Calculated properties

Na$_{2}$TiTeO$_{6}$ (space group No. 146), -1.6% biaxial strain in the (0001) plane; r2SCAN; ΔE vs. the undeformed cell: 6.070 meV per atom; avg. in-plane stress (+ = tension): -4.989 GPa
AlB2-type chromium diboride, +3% biaxial strain in the (0001) plane, other dimensions held; BEEF-vdW (remark: doubtful); frequency of the lowest Γ-point optical mode (negative values denote imaginary frequencies): 390.5 cm^-1
dreyerite (BVO); HSE06 (remark: doubtful: it includes the strain energy of another functional's geometry); enthalpy of formation: -2.02 eV atom⁻¹
GeTa$_{2}$O$_{6}$ (space group No. 9), $\mathrm{V_{Ge}}$ defect; r2SCAN with HSE06 band edges; double acceptor level (-/2-) above E$_{v}$: 1.23 eV; double acceptor level (-/2-) below E$_{c}$: 2.07 eV
La2ZrNi9 (space group R-3m); r2SCAN; enthalpy of formation: -0.25 eV atom⁻¹
Nb$_{2}$IrZn intermetallic (space group No. 47); r2SCAN; stiffness matrix element C$_{44}$: 133 GPa; stiffness matrix element C$_{55}$: 30.5 GPa; stiffness matrix element C$_{66}$: 149 GPa
Ti6Pt5Ga (space group C2/m); r2SCAN; mean Bader effective charge Q$_{B}$ of Ti: 1.35 e; mean Bader effective charge Q$_{B}$ of Pt: -1.53 e; mean Bader effective charge Q$_{B}$ of Ga: -0.44 e
VAl intermetallic (space group No. 65); r2SCAN; mean Bader effective charge Q$_{B}$ of V: 0.24 e; mean Bader effective charge Q$_{B}$ of Al: -0.24 e
AgBS$_{2}$ (001) (space group No. 15), 11.6 Å film; PBEsol; E$_{vac}$ − E$_{CBM}$: 4.12 eV
PdAl$_{8}$Si$_{7}$O$_{28}$ (space group No. 1); r2SCAN; maximum on-site magnetic moment: 0.14 μ_B; spontaneous magnetization: 0.00 T; energy advantage of parallel spin alignment over the best alternative arrangement: 1 meV per magnetic atom
MgPtCu2 (space group P4/mmm); r2SCAN; NN Cu–Cu separation: 2.67 Å; nearest-neighbour Mg–Pt distance: 2.67 Å
amorphous C61H39 at 1.629 g/cm³; r2SCAN+rVV10 (remark: a learned potential made the glass); vibrational specific heat (harmonic, T = 100 K): 0.273 J g⁻¹ K⁻¹; vibrational specific heat (harmonic, T = 150 K): 0.455 J g⁻¹ K⁻¹; vibrational specific heat (harmonic, T = 200 K): 0.640 J g⁻¹ K⁻¹; vibrational specific heat (harmonic, T = 250 K): 0.830 J g⁻¹ K⁻¹; vibrational specific heat (harmonic, T = 300 K): 1.02 J g⁻¹ K⁻¹; vibrational specific heat (harmonic, T = 400 K): 1.37 J g⁻¹ K⁻¹
barium monoferrite (space group No. 36); r2SCAN+U; effective mass of electrons along the crystallographic c axis: 24 mₑ
amorphous Nb50Hf25La25 oxide; r2SCAN+rVV10 (remark: a learned potential made the glass); κ$_{min}$ (Cahill-Pohl, 300 K): 0.82 W/m-K; κ$_{min}$ (Cahill-Pohl, high-T limit): 0.89 W/m-K; speed of sound (longitudinal): 4.50 km/s; shear wave speed: 2.39 km/s
Hf2Ge (space group I4/mcm), -0.5% uniaxial strain along [110]; OFR2; average DOS within approximately ±0.2 eV of the Fermi level: 0.367 states/eV per atom; ΔE vs. the undeformed cell: 0.451 meV per atom; longitudinal stress in uniaxial tension (+) or compression (−): -1.137 GPa
iron copper antimonide FeCuSb$_{4}$ (space group No. 10); r2SCAN; electronic density of states at the Fermi level N(E$_{F}$): 0.43 per eV per atom
zinc beryllium selenide ZnBeSe$_{2}$ (space group No. 26); r2SCAN; max. longitudinal piezo coefficient e: 0.12 C/m²; longitudinal d$_{max}$: 0.9 pC/N; largest shear piezoelectric strain coefficient: 0.9 pC/N; hydrostatic piezoelectric strain coefficient (magnitude): 0.5 pC/N; maximum longitudinal piezoelectric voltage coefficient: 11.2 mV m/N; largest electromechanical coupling k_t²: 0.1 %
crystalline Hf$_{3}$Nb/ZrO$_{2}$, interfacial oxygen 7 nm⁻²; r2SCAN (remark: a learned potential made the glass); metal work function after separation from the dielectric: 3.876 eV; unrelaxed work of separation: 3.111 J/m²
C$_{6}$H$_{11}$N$_{3}$ (space group No. 15), $\mathrm{V_{H}}$ defect, site 8f at 0.25 0.42 0.23; DD-RSH-CAM; donor level (+/0) above E$_{v}$: 3.56 eV; donor level (+/0) below E$_{c}$: 3.98 eV; acceptor level (0/-) above E$_{v}$: 5.90 eV; acceptor level (0/-) below E$_{c}$: 1.64 eV
copper gallium telluride CuGa$_{5}$Te$_{8}$ (space group No. 5); r2SCAN+rVV10 shifted to the HSE06 gap; static index of refraction (electronic only): 3.16; ion-clamped dielectric constant: 9.99; index of refraction n for 589 nm light: 3.97; Δn (long-wavelength limit): 0.042; birefringence at 589 nm: 0.166; lowest photon energy with direct absorption coefficient α$_{dir}$ ≥ 1 μm⁻¹: 1.54 eV
platinum germanide Pt$_{2}$Ge$_{3}$ (space group No. 167); r2SCAN; avg. Bader vol. (Pt): 21.7 Å³; avg. Bader vol. (Ge): 16.9 Å³
Li4FeNbTe2O12 (space group P1); r2SCAN+U; AFM ordering temperature (T$_{N}$): 27 K; MFA critical temperature T$_{c}$: 50 K; Curie-Weiss temperature θ$_{CW}$: -43 K; magnon bandwidth: 5.5 meV; speed of the fastest magnons: 3.3 km/s; smallest spin wave velocity: 0.78 km/s
lithium nickel silicide Li$_{2}$NiSi (space group No. 216), (110)-oriented surface, no spin; r2SCAN; WF: 3.79 eV
Dy2Mo3Si4 (space group P21/c); r2SCAN; stiffness matrix element C$_{44}$: 105 GPa; stiffness matrix element C$_{55}$: 103 GPa; stiffness matrix element C$_{66}$: 124 GPa; stiffness matrix element C$_{15}$: -2.1 GPa; stiffness matrix element C$_{25}$: -10.8 GPa; stiffness matrix element C$_{35}$: 9.7 GPa
strontium titanium vanadium oxide Sr$_{3}$TiVO$_{7}$ (space group No. 107); HSE06; calculated E$_{gap}$: 2.02 eV
CaCdFeGaO$_{5}$ (space group No. 19); r2SCAN; total magnetic moment per atom: 0.00 μ_B/atom
vanadium molybdenum silicide VMo$_{2}$Si$_{2}$ (space group No. 127), double counting: fixed, bands: r2scan, kelvin: 600; r2SCAN+DMFT at 600 K with a fixed double counting; DMFT magnetic-ion character of the band-edge states (lesser of the two edge values, 0 if there is no gap or a broad band defines it): 0.00 %
Sr$_{6}$Pd$_{2}$Zn intermetallic (space group No. 162); r2SCAN; occupation n_4d per Pd atom: 9.8; Pd 4d-band center vs. E$_{F}$ (occupied states): -2.95 eV; occupation n_3d per Zn atom: 10; Zn 3d-band center vs. E$_{F}$ (occupied states): -7.42 eV
ThRu intermetallic (space group No. 63); r2SCAN; ħω_ph at 50% of cumulative ρ(77 K): 9.7 meV
Ga$_{2}$Ge$_{2}$O$_{7}$ (space group No. 12); SevenNet-l3i5 (machine-learned potential); frequency of the lowest Γ-point optical mode (negative values denote imaginary frequencies): -64.52 cm^-1
barium calcium beryllium antimonide BaCaBeSb$_{2}$ (space group No. 36), -0.8% biaxial strain in the (100) plane; PET-OMat-S (machine-learned potential); atomic volume: 30.0 Å^3/atom
Ge2O3(TeO3) (space group P31m); G0W0 with spin-orbit coupling; calculated E$_{gap}$: 3.39 eV